Calculated properties

crystal; space group; method; result
Pd5Cu2In; I4/mmm; DFT (r2SCAN); "cell volume 235.2 Å³; number of formula units Z 2"
Sn2YMg; P4/mmm; PET-MAD-S 1.6 (machine-learned potential); "cell volume V 97.86 Å³; number of atoms in the cell 4"
alpha-cesium tin iodide; Pm-3m; DFT (r2SCAN); conventional cell volume (Z = 1) 243.3 Å³
Cu3LiNaKP2; R3m; DFT (r2SCAN); "unit cell volume (hexagonal axes) 445.2 Å³; number of formula units Z 3"
VCoSi; P21/m; DFT (r2SCAN); "cell volume 213.8 Å³; number of formula units Z 6"
leonardsenite (MgAlF5·2H2O); -; DFT (r2SCAN); "unit cell volume 476.3 Å³; number of formula units Z 4"
Y4Ca3Te5Cl8; C2/m; DFT (r2SCAN); "unit cell volume 1344 Å³; number of formula units Z 2"
HgAg5Ti; P4/nmm; DFT (r2SCAN); "cell volume 248.2 Å³; number of atoms in the cell 14; volume per atom 17.73 Å³"
Sn2CdMgSr; F222; DFT-LDA; "cell volume 530.2 Å³; number of atoms in the cell 20; volume per atom 26.51 Å³"
NbRu; P4/mmm; DFT (PBEsol); "unit cell volume 31.16 Å³; number of formula units Z 1; volume per atom 15.58 Å³"
ReAl2; P63/mmc; DFT-LDA; unit cell volume (6 atoms) 94.86 Å³
Ta2V3B6; Cmmm; DFT (r2SCAN); "conventional cell volume 209.7 Å³; number of atoms in the cell 22; volume per atom 9.530 Å³"
C15 Ni2Ca; Fd-3m; PET-OMAD-S (machine-learned potential); "conventional cell volume 352.7 Å³; number of formula units Z 8"
AgCa2O3; C2/c; DFT (r2SCAN); "unit cell volume 323.3 Å³; number of formula units Z 4"
PtPdNi2Si2; P4mm; hybrid DFT (HSE06); "unit-cell volume 74.87 Å³; number of atoms in the cell 6; volume per atom 12.48 Å³"
Sn4AuCo; P4/mmm; vdW-DF3-opt1; "volume of the conventional unit cell 132.8 Å³; number of formula units Z 1"